Simulation summary

## Hf₆C₄P (space group Cmcm, no. 63)
r2SCAN meta-GGA results
mean Bader charge (Hf): 1.77 e
mean Bader charge (C): -2.18 e
mean Bader charge (P): -1.88 e

## C₆H₄N₂O₇ (space group P2₁, no. 4)
r2SCAN+rVV10 results
mean Bader charge (C): 0.50 e
mean Bader charge (H): 0.53 e
mean Bader charge (O): -0.80 e
mean Bader charge (N): 0.26 e